At the mBEEF level, NaKS [P4/nmm] (remark: doubtful) shows a directional harmonic mean hole mass ⟨1/mh*⟩⁻¹ of 1.932 m₀.
According to r2SCAN+D3(BJ), Cs3BS3 [P6_3/m] has a directional harmonic mean hole mass ⟨1/mh*⟩⁻¹ of 2.863 m₀.
According to HSE06, CsLiCdTe2 [I-4m2] has a directional harmonic mean hole mass ⟨1/mh*⟩⁻¹ of 0.515 m₀, a GH of 10.86 GPa, a Young's modulus (Voigt–Reuss–Hill average) of 27.17 GPa, a second-order elastic constant C11 of 43.02 GPa, a second-order elastic constant C12 of 6.19 GPa and a second-order elastic constant C13 of 9.98 GPa.
According to PBEsol, CsKAuP [Ama2] (remark: doubtful: two programs disagree under PBEsol) has a directional harmonic mean hole mass ⟨1/mh*⟩⁻¹ of 1.650 m₀.
At the vdW-DF level, AuZnI3 [C2/m] (remark: doubtful) shows a directional harmonic mean hole mass ⟨1/mh*⟩⁻¹ of 1.001 m₀.
At the PBEsol level, LiAlO2 [P6_3/mmc] (at a pressure of 12 GPa) shows a directional harmonic mean hole mass ⟨1/mh*⟩⁻¹ of 1.214 m₀.
At the r²SCAN level, Zn4S2SeTe [Pm] (-0.8% biaxial strain in the (001) plane) shows a directional harmonic mean hole mass ⟨1/mh*⟩⁻¹ of 0.332 m₀, an E(ε) − E(0) of 1.099 meV/atom and an average in-plane stress (tensile positive) of -0.985 GPa.
According to r2SCAN+rVV10, HfSn4Se10 [P-3m1] has a directional harmonic mean hole mass ⟨1/mh*⟩⁻¹ of 0.315 m₀.
According to LAK, KGeO6I [P312] (remark: doubtful) has a directional harmonic mean hole mass ⟨1/mh*⟩⁻¹ of 4.956 m₀.
At the SCAN+rVV10 level, BiAsSeTe2 [R-3m] (remark: doubtful: the gap is so narrow that the bands may be inverted) shows a directional harmonic mean hole mass ⟨1/mh*⟩⁻¹ of 0.162 m₀.
According to TASK, InAl6BN8 [P3m1] has a directional harmonic mean hole mass ⟨1/mh*⟩⁻¹ of 0.822 m₀.
At the WC level, YBiO2Te [P21/m] shows a directional harmonic mean hole mass ⟨1/mh*⟩⁻¹ of 0.377 m₀.